We ran r²SCAN on K4Ru(NO2)6 (R-3) and found that its abs(C$_{Q}$) for N is 4.06 MHz and its highest-frequency N NQR line is 3.27 MHz.

We ran r²SCAN on HfZrSi2 (Pmc21) and found that its 400–700 nm absorption cross section per volume of a sphere in water in the small-particle limit is 14 μm²/μm³ and its 700–1350 nm absorption cross section per volume of a sphere in water in the small-particle limit is 4.8 μm²/μm³.

We ran HSEsol on Ba$_{4}$Ru$_{3}$O$_{10}$ (#64) and found that its isotropic shear modulus is 53.7 GPa, its isotropic Young's modulus is 140 GPa, its isotropic Poisson's ratio is 0.303, its elastic stiffness coefficient c$_{11}$ is 202 GPa, its elastic stiffness coefficient c$_{12}$ is 82.6 GPa and its elastic stiffness coefficient c$_{13}$ is 75.6 GPa.

When Nb3Au2 (I4/mmm) is calculated with r²SCAN, the nearest-neighbour bond length d(Nb–Au) is 2.84 Å and the NN Nb–Nb separation is 2.85 Å.